| crystal | space group | system | measured | theory | result |
|---|---|---|---|---|---|
| Cs3NiO6 | P-1, No. 2 | - | - | r²SCAN+U | density 4.02 g/cm³; energy above competing phases 14 meV/atom |
| Mo2TaS6 | P3m1, No. 156 | - | - | r²SCAN | density 5.38 g/cm³; energy above competing phases 20 meV/atom; cohesive energy 5.14 eV/atom; states at Fermi level 0.21 per eV per atom |
| In2HgSe4 | I-4, No. 82 | - | density = 6.3 g/cm³ (defect chalcopyrite) | r²SCAN | density 6.02 g/cm³; energy above competing phases -28 meV/atom; cohesive energy 2.79 eV/atom |
| ReO2 | Fm-3m | no spin | ReO2 (orthorhombic, Pbcn): density = 11.4 g/cm³ | GGA-PBE | density 12.38 g/cm³; cohesive energy 5.63 eV/atom; states at Fermi level 1.40 per eV per atom |
| CdZr3 | Pm-3m, No. 221 | - | - | r²SCAN | density 7.27 g/cm³; energy above competing phases 18 meV/atom; cohesive energy 4.61 eV/atom; states at Fermi level 0.74 per eV per atom |
| Mo6Be2C7 | R-3m | - | - | r²SCAN | density 7.85 g/cm³; energy above competing phases 8 meV/atom; cohesive energy 6.48 eV/atom; states at Fermi level 0.21 per eV per atom |
| MnHAsO4 | P21/m | - | - | r²SCAN+U | density 5.01 g/cm³; energy above competing phases 117 meV/atom |
| Zr3Te2 | I4/mmm | - | - | r²SCAN+D4 | density 6.75 g/cm³; energy above competing phases 37 meV/atom; states at Fermi level 0.37 per eV per atom |
| Sn | P6/mmm, No. 191 | - | Sn (I41/amd): cohesive energy = 301.2 kJ/mol (enthalpy of atomisation); Sn (white tin, I41/amd): density = 7.3 g/cm³ (293 K) | r²SCAN+rVV10 | density 7.29 g/cm³; cohesive energy 3.39 eV/atom; states at Fermi level 0.464 per eV per atom |
| Ru2LaKO6 | R32, No. 155 | - | - | r²SCAN | density 6.53 g/cm³; cohesive energy 5.36 eV/atom; states at Fermi level 0.251 per eV per atom |
| CrLi4H4O | I4/m, No. 87 | - | - | r²SCAN | density 2.11 g/cm³; energy above competing phases 46 meV/atom; cohesive energy 2.98 eV/atom |
| I6BrCl | P-1, No. 2 | - | - | r²SCAN+D4 | density 4.44 g/cm³; energy above competing phases 42 meV/atom |
| VLi3S4 | I-42m, No. 121 | - | - | r²SCAN | density 2.02 g/cm³; energy above competing phases 17 meV/atom; cohesive energy 3.90 eV/atom |
| Li3MgTeCl3 | R3m | - | - | r²SCAN+rVV10 | density 2.43 g/cm³; cohesive energy 3.36 eV/atom |
| PbBaTeO6 | P6_322, No. 182 | - | - | r²SCAN | density 6.30 g/cm³; energy above competing phases -30 meV/atom; cohesive energy 4.34 eV/atom |
| ordered In0.25Ga0.5Al0.25P | I-42m, No. 121 | - | - | GGA-PBEsol | density 3.929 g/cm³; mean distance to the nearest neighbour 2.383 Å; lattice constant a 5.548 Å; lattice constant c 11.13 Å; mean distance from the P site to its 4 nearest neighbours 2.406 Å |